First-principles data

[r2SCAN+rVV10] Na₂NpGeTe₄ (space group P2/m, no. 10), 237Np Mössbauer spectrum: Np isomer shift relative to NpAl₂ = 4 mm/s
[r2SCAN+rVV10] Rb₄NpSe₅ (space group I4, no. 79), 237Np Mössbauer spectrum: Np isomer shift relative to NpAl₂ = -18 mm/s